Q: What does r2SCAN give for RbAg(HF2)2 (I222)?
A: The hole effective mass along a is 10 mₑ, the hole effective mass along the c axis is 13 mₑ and the mh* (∥ b) is 21 mₑ.